DFT results

| Formula | Symmetry | Case | Theory | Remark | Result |
|---|---|---|---|---|---|
| monoclinic Ba$_{2}$Ta$_{2}$S$_{7}$ | C2/m, #12 | - | r²SCAN+rVV10 | - | formation enthalpy -1.50 eV atom⁻¹ |
| monoclinic Ag$_{26}$W$_{7}$O$_{34}$ | P2, #3 | - | HSE06 | - | volume per atom 15.8 Å^3/atom |
| rock-salt GaN | Fm-3m | - | r²SCAN with spin–orbit coupling | The undoped crystal's own electrons and holes change the coefficient by 10 μV/K or more up to 10¹⁸ per cm³ at 900 K, and the second set's often at heavier doping and lower temperature too. Those values hang on the gap, and on giving electrons and holes the same relaxation time. r2SCAN usually makes a gap too narrow. HSE06 gives these bands a gap of 1.90 eV | intrinsic Seebeck coefficient at 900 K with DOS scattering -638 μV/K |
| Hf2Ta2Rh | I4/mmm | - | r2SCAN | - | shear modulus of elasticity 64.3 GPa; Young modulus 171 GPa; negative ratio of transverse to axial strain 0.33; ρ$_{calc}$ 14.9 g/cm^3; bulk modulus 172 GPa; Ranganathan–Ostoja-Starzewski anisotropy index 0.14 |
| monoclinic SrBi$_{2}$O$_{4}$ | C2/m, #12 | O vacancy, 4i site, fractional coordinates 0.33, 0, 0.58, growth regime where this defect forms most readily | r²SCAN+rVV10 with HSE06 band edges | further charges may be stable | energy of formation for net charge +2 with the electron chemical potential at the VBM -3.13 eV; energy of formation for net charge +1 with the electron chemical potential at the VBM -0.89 eV; energy of formation for net charge 0 with the electron chemical potential at the VBM 1.35 eV |
| La6HfO12 | R-3 | (0001) surface | r2SCAN | - | E$_{vac}$ − E$_{F}$ 5.45 eV |
| crystalline Nb3Pt on amorphous HfSiO4 with 4.5 O/nm² between them | - | - | r²SCAN with HSE06 band edges | a learned potential made the glass; doubtful | hole injection barrier 4.335 eV |
| monoclinic Pd$_{3}$Si | C2/m, #12 | - | r2SCAN | - | CIELAB lightness 82; a* coordinate in CIELAB color space 0.00; CIE b* 5; CIE 1976 a,b chroma 5 |
| Rb2PbF6 | P-3m1 | - | HSE06 | - | computed minimum direct energy gap 5.67 eV; computed fundamental gap including spin–orbit effects 5.66 eV; computed minimum direct band gap with spin-orbit coupling 5.67 eV |
| cubic K$_{2}$UTcO$_{6}$ | Fm-3m, #225 | - | r2SCAN | - | C11 335 GPa; C12 79.8 GPa; C44 64.5 GPa |
| monoclinic Hf$_{2}$CoNi$_{6}$ (001) | C2/m, #12 | 11.9 Å thin film | r²SCAN+rVV10 | doubtful: it includes the strain energy of another functional's geometry | surface energy σ 2.70 J/m2 |
| orthorhombic BaCaFeSe$_{3}$ | Cmcm, #63 | - | r²SCAN+rVV10 | - | largest sphere-integrated spin magnetic moment 3.28 μB |
| monoclinic ThICl$_{3}$ | C2/m, #12 | - | r²SCAN+rVV10 | - | formation enthalpy -2.25 eV atom⁻¹ |
| monoclinic MoOBr$_{2}$I$_{2}$ | C2/m, #12 | (001) plane strained biaxially by -0.75% | rVV10 | - | lowest zone-center optical phonon frequency (negative if imaginary) 35.15 cm⁻¹ |
| monoclinic Au$_{4}$AlSn$_{5}$ | C2/m, #12 | - | r2SCAN | - | computed band gap E$_{g}$ 0.00 eV |
| monoclinic C$_{11}$H$_{12}$O$_{5}$ | Cc, #9 | - | r²SCAN+rVV10 | - | hull distance 268 meV per atom; cohesive energy E$_{c}$ 4.86 eV atom⁻¹; ρ$_{calc}$ 1.52 g/cm^3 |